r2SCAN+SOC gives conduction-band electrons in orthorhombic SrLa₄Al₄TiO₁₅ in Cmmm a Seebeck coefficient at 900 K (doping 1e+18 per cm³) of -774 μV/K, a Seebeck coefficient at 900 K (doping 1e+19 per cm³) of -575 μV/K, a Seebeck coefficient at 900 K (doping 1e+20 per cm³) of -377 μV/K and a Seebeck coefficient at 900 K (doping 1e+21 per cm³) of -178 μV/K.
r²SCAN gives orthorhombic La₂NiRhSi₄ in Amm2 a hydrostatic bulk modulus of 113 GPa.
PBEsol gives tetragonal YCo₂Ag in P4/mmm an elastic constant C12 of 95.78 GPa, an elastic constant C13 of 101.5 GPa, an elastic constant C33 of 153.9 GPa, an elastic constant C44 of 75.09 GPa, a largest spin moment on one atom of 0.977 μB and a Poisson's ratio (Hill average) of 0.307.
r2SCAN with HSE06 band edges gives the lutetium vacancy (V_Lu) in orthorhombic Lu₂WO₆ in P2₁2₁2₁ (Wyck. 4a, frac. coords. 0.01 0.1 0.47) (remark: further charges may be stable) a transition level above valence band (+2/+1) of 1.46 eV, a transition level below conduction band (+2/+1) of 3.51 eV, a transition level above valence band (+1/-2) of 1.76 eV, a transition level below conduction band (+1/-2) of 3.20 eV, a transition level above valence band (-2/-3) of 2.03 eV and a transition level below conduction band (-2/-3) of 2.94 eV.
PET-MAD-S 1.6 (machine-learned potential) gives Zr3C2P in P63/mmc a formation energy of -1.2 eV/atom.
r2SCAN+rVV10 gives monoclinic Ca₂MgBi₂ in P2₁/c a computed least direct gap with spin-orbit coupling of 0.44 eV.
r2SCAN+SOC predicts that cubic GaCr₂Se₄ in Fd3̄m has an orbital moments (spins along a, Cr) of -0.007 μB and an orbital moments (spins along a, Se) of 0.003 μB.
r2SCAN+U predicts that monoclinic Mn₂NbO₃(PO₄) in Cm has a bulk modulus of 113 GPa.
r²SCAN gives orthorhombic sodium tetrahydridogallate in Cmcm a rms displacement at 298 K (Na, a) of 0.212 Å, a rms displacement at 298 K (Na, b) of 0.168 Å, a rms displacement at 298 K (Na, c) of 0.174 Å, a rms displacement at 298 K (Ga, a) of 0.165 Å, a rms displacement at 298 K (Ga, b) of 0.141 Å and a rms displacement at 298 K (Ga, c) of 0.163 Å.
r2SCAN+rVV10 predicts that monoclinic GaNpSn₂Br₈ in P2/m has an energy above hull of 90 meV/atom, a cohesive energy of 3.31 eV/atom, a density of 4.71 g/cm³ and a formation energy with spin-orbit coupling of -1.058 eV/atom.
r2SCAN+rVV10 gives monoclinic UCI in C2/m a mean Bader basin volume (U) of 19.9 Å³, a mean Bader basin volume (C) of 12.2 Å³ and a mean Bader basin volume (I) of 40.8 Å³.
PBEsol gives rhombohedral Na₂SrGeCl₆ in R3 a lowest optical phonon at the zone centre (negative if imaginary) of 69.71 cm⁻¹, a mean electronic relative permittivity of 3.223, a long-wavelength refractive index (mean over directions) of 1.795 and a birefringence (extraordinary less ordinary index) of 0.000.
r2SCAN+SOC gives orthorhombic V₁₂CrAl₃ in Pmmm a magnetic anisotropy constant of 0.0098 MJ/m³, a magnetic anisotropy energy of 0.0044 meV per magnetic atom, a magnetic anisotropy field of 0.11 T, a magnetic hardness parameter of 0.51, a bound on the energy product of 10 kJ/m³ and a spin magnetisation of 0.22 T.
r2SCAN with HSE06's shift gives amorphous La90Ba5Hf5 oxide (remark: a learned potential made the glass) a computed Tauc gap of 4.833 eV and a refractive index at 633 nm of 2.048.
HSE06 gives rhombohedral LaAl(BO₃)₂ in R3̄ an electronic permittivity of 3.14, a refractive index of 1.77, a birefringence of 0.077, a reflectance below the gap of 0.078 and an electronic polarisability of 10.5 Å³ per formula unit.
r²SCAN predicts that tetragonal TiNi₃Al₂ in P4/mmm has a unscreened plasma energy of free electrons of 5.40 eV, a least unscreened plasma energy over polarisations of 4.44 eV, a lowest plasmon of 17.42 eV, a sunlight absorbed by an opaque piece of 41 %, a daylight through a 10 nm film of 34 % and a width of hyperbolic range of 0.00 eV.